| compound | symmetry | functional | total magnetic moment [μB per formula unit] |
|---|---|---|---|
| NaLiCa₄Sb₂O₂ | P2/m | r²SCAN+rVV10 | 0.00 |